Simulation summary

| Crystal | Symmetry | Functional | Pressure derivative of the highest mode frequency [cm-1/GPa] | Mode gamma of the highest-energy phonon | min. Grüneisen γ (modes ≥ 50 cm-1) | Bulk modulus of elasticity [GPa] |
|---|---|---|---|---|---|---|
| ullmannite-type PdSbS | P2_13 | r2SCAN meta-GGA | 2.3 | 0.75 | 0.1 | 95 |